At the DFT (PBEsol) level, Sn2GeSi (space group No. 160) shows a cell volume V (hexagonal axes) of 332.0 Å³ and a number of atoms in the cell of 12. According to DFT (PBEsol), Lu3InC2F4 (space group Cm) (remark: doubtful: two programs disagree under PBEsol) has a conventional cell volume (Z = 2) of 273.3 Å³.